Computed values

| Crystal | Space group | Theory | Barrier to sliding [meV/Å²] | Barrier to sliding, at the harder gap if there are two [meV/Å²] |
|---|---|---|---|---|
| CdSbBr | P21/m | rev-vdW-DF2 | 10.15 | 10.15 |
| rhombohedral magnesium vanadium fluoride (MgV2F12) | R-3, #148 | r2SCAN+U+rVV10 | 1.47 | 1.47 |
| hexagonal molybdenum sulfide (MoS2) | P-62c, #190 | rev-vdW-DF2 | 0.21 | 0.21 |
| orthorhombic Sr-Ga compound Sr2Ga | Pnma, #62 | r2SCAN+rVV10 | 6.45 | 6.45 |
| CaMnI4 | C2/m | r2SCAN+rVV10 | 1.05 | 1.05 |